KCH3 [P63mc, hexagonal]
functional: DFT-r2SCAN
total magnetic moment per atom: 0.00 μ_B/atom

GaCuSi2As4 [I-4, tetragonal]
functional: r2SCAN+rVV10
total magnetic moment per atom: 0.00 μ_B/atom

manganese chromium oxide Mn2CrO4 [C2/c, monoclinic]
functional: r2SCAN+U
remark: the magnetic order is undecided
total magnetic moment per atom: 0.29 μ_B/atom
lab value: Mn2CrO4 (spinel): saturation moment per atom = 0.154 μB

lutetium oxyiodide (LuOI) [P4/nmm, tetragonal]
functional: r2SCAN+rVV10
total magnetic moment per atom: 0.00 μ_B/atom

hafnium zirconium nitride Hf2Zr3N6 [C2/m, monoclinic]
functional: DFT-r2SCAN
total magnetic moment per atom: 0.00 μ_B/atom

Ba2WO3F4 [Cc]
functional: DFT-r2SCAN
total magnetic moment per atom: 0.00 μ_B/atom

tellurite (tellurium dioxide)
functional: DFT-r2SCAN
total magnetic moment per atom: 0.00 μ_B/atom

intermetallic Mn3Al5 [I4/mmm, tetragonal]
functional: DFT-r2SCAN
total magnetic moment per atom: 0.35 μ_B/atom